First-principles data

DFT-PBEsol predicts that CdZrF6 (P-31c) has a formation energy of -3.1 eV/atom.
r²SCAN+rVV10 with HSE06 band edges gives a substitutional K impurity at the Ba site (KBa) in Ba4TiSb4 (P4_2/nmc) (Δμ at the growth limit of lowest defect ΔH_f) a midgap formation energy of 0.35 eV.